Within r2SCAN, from the optical spectrum, ErSiS [P3m1, trigonal] is found to have a Drude plasma frequency of 2.66 eV.
Li2Ca5Sc4O10 [R-3m] was studied in r2SCAN, from the optical spectrum, where its Drude plasma frequency equals 2.40 eV.
CaPdIn [P-62m] was studied in r2SCAN+rVV10, from the optical spectrum, where its Drude plasma frequency equals 4.56 eV.
Pb2S3 [R-3m] was studied in r2SCAN, from the optical spectrum, where its Drude plasma frequency equals 3.67 eV.